Calculated properties

| Compound | Space group | Theory | Result |
|---|---|---|---|
| Ni5CuZn4 | P4/mmm | DFT-r2SCAN | E_hull 20 meV/atom; E_coh 3.49 eV per atom; total DOS at the Fermi energy 0.44 per eV per atom; γ_bare 10.4 mJ/(mol K²); ρ_calc 8.99 g/cc |
| Hf3NiRu2GaAl2 | Amm2 | DFT-r2SCAN | E_hull 60 meV/atom; E_coh 5.83 eV per atom; total DOS at the Fermi energy 0.54 per eV per atom; γ_bare 11.52 mJ/(mol K²); ρ_calc 10.47 g/cc; formation energy with SOC -0.683 eV per atom |
| ZrTiCu | P4/nmm | DFT-r2SCAN | E_hull 9 meV/atom; E_coh 4.87 eV per atom; total DOS at the Fermi energy 0.60 per eV per atom; γ_bare 4.23 mJ/(mol K²); ρ_calc 6.54 g/cc |
| AgPdSe4 | P2/c | DFT-r2SCAN | E_hull 55 meV/atom; E_coh 3.00 eV per atom; total DOS at the Fermi energy 0.69 per eV per atom; γ_bare 9.84 mJ/(mol K²); ρ_calc 6.51 g/cc |